Formula; Space group; Method; Result
As7B3Ga4; R3m, No. 160; DFT (r2SCAN); conventional cell volume (hexagonal axes, Z = 3) 790.7 Å³
Co8Ru; I4/mmm, No. 139; SevenNet-l3i5 (machine-learned potential); conventional cell volume (18 atoms) 203.1 Å³